| Formula | Symmetry | Method | Remark | Result | experimental value |
|---|---|---|---|---|---|
| MgGaSbTe | R3m | hybrid DFT (HSE06) | - | calculated min. direct gap 1.10 eV; calculated Eg (with SOC) 0.86 eV | - |
| AgAsSe2 | R-3m | PBE0 | - | calculated min. direct gap 1.68 eV | AgAsSe2 (rocksalt (B1), Fm-3m): band gap 0.9 eV |
| Pb7Cl2F12 | P-6 | DFT (r2SCAN) | - | calculated min. direct gap 4.71 eV; calculated Eg (with SOC) 4.23 eV | - |
| In2HfO5 | Pnma | hybrid DFT (HSE06) | - | calculated min. direct gap 3.17 eV; calculated Eg (with SOC) 3.12 eV | - |
| Mg2GeO4 | Fd-3m | hybrid DFT (HSE06) | - | calculated min. direct gap 5.25 eV; density 4.39 g/cm^3; energy relative to competing phases -14 meV per atom | density 4.389 g/cm³ (spinel, single crystal, 298 K); Mg2GeO4 (spinel, Fd-3m): optical gap 5.1 eV (film, spectroscopic ellipsometry) |
| AgZn2InSe4 | I-42m | hybrid DFT (HSE06) | - | calculated min. direct gap 1.49 eV; calculated Eg (with SOC) 1.37 eV; density 5.43 g/cm^3; energy relative to competing phases 15 meV per atom | - |
| SrMn3O6 | Cc | hybrid DFT (HSE06) | - | calculated min. direct gap 2.23 eV | - |
| KMgAuTe2 | Cmme | hybrid DFT (HSE06) | - | calculated min. direct gap 2.68 eV; calculated Eg (with SOC) 2.43 eV; calculated lowest direct energy gap with spin–orbit effects 2.55 eV | - |
| YCoTe | F-43m | DFT (r2SCAN) | - | calculated min. direct gap 1.26 eV | - |
| NaHP2O6 | C2/c | hybrid DFT (HSE06) | - | calculated min. direct gap 7.37 eV; calculated Eg (with SOC) 7.35 eV | - |
| C6H4ClNO3 | P21/c | hybrid DFT (HSE06) | - | calculated min. direct gap 4.10 eV; calculated Eg (with SOC) 3.84 eV | - |
| Rb4PdSi2O7 | P-1 | hybrid DFT (HSE06) | - | calculated min. direct gap 4.14 eV; calculated Eg (with SOC) 3.99 eV | - |
| K3PaPu3Se8 | R-3m | hybrid DFT (HSE06) | - | calculated min. direct gap 1.87 eV | - |
| RbAgFe2Br8 | P-3 | r2SCAN+U+rVV10 | - | calculated min. direct gap 1.63 eV | - |
| LiAlS2 | Pna21 | hybrid DFT (HSE06) | - | calculated min. direct gap 5.39 eV; density 2.05 g/cm^3; energy relative to competing phases -84 meV per atom | - |
| Na2LiRhO4 | P2/m | hybrid DFT (HSE06) | - | calculated min. direct gap 2.31 eV | - |
| ZrI3 | Pmmn | DFT (PBE) | - | calculated min. direct gap 0.21 eV | - |
| Rb3Er(PO4)2 | P-3m1 | DFT (r2SCAN) | 4f levels left out | calculated min. direct gap 5.74 eV | - |
| InVO4 | Cmcm | hybrid DFT (HSE06) | - | calculated min. direct gap 4.83 eV | - |
| HgGa2Se3 | Pmma | hybrid DFT (HSE06) | - | calculated min. direct gap 1.10 eV; calculated Eg (with SOC) 0.87 eV | - |
| orthorhombic CaZrO3 | Pnma | r2SCAN0 | - | calculated min. direct gap 6.85 eV | - |
| Ce4TiO4Se4 | C2/m | hybrid DFT (HSE06) | - | calculated min. direct gap 0.81 eV | - |
| Ni3Cr2O8 | C2221 | hybrid DFT (HSE06) | - | calculated min. direct gap 1.89 eV | - |
| SrBi2SnS6 | R3 | hybrid DFT (HSE06) | - | calculated min. direct gap 2.13 eV; calculated Eg (with SOC) 1.31 eV; calculated lowest direct energy gap with spin–orbit effects 1.46 eV | - |
| Ta3AsP6O24 | R3 | DFT (r2SCAN) | - | calculated min. direct gap 3.06 eV; calculated Eg (with SOC) 2.99 eV | - |
| Sr5Co2N4 | P4/ncc | hybrid DFT (HSE06) | - | calculated min. direct gap 1.45 eV | - |
| AlSbO4 | Pbcn | DFT (r2SCAN) | - | calculated min. direct gap 2.25 eV | - |
| Cu2GeSeS2 | Imm2 | hybrid DFT (HSE06) | - | calculated min. direct gap 0.68 eV; calculated Eg (with SOC) 0.68 eV | - |
| Na3In3SnO8 | R-3m | hybrid DFT (HSE06) | - | calculated min. direct gap 3.80 eV; calculated Eg (with SOC) 3.80 eV; calculated lowest direct energy gap with spin–orbit effects 3.80 eV | - |
| RbTlNiBr4 | P21/m | hybrid DFT (HSE06) | - | calculated min. direct gap 3.08 eV; calculated Eg (with SOC) 2.99 eV | - |
| In4C4PH12F13 | R3m | hybrid DFT (HSE06) | - | calculated min. direct gap 1.31 eV; calculated Eg (with SOC) 1.12 eV | - |
| In2AlVO6 | R3 | hybrid DFT (HSE06) | - | calculated min. direct gap 2.71 eV | - |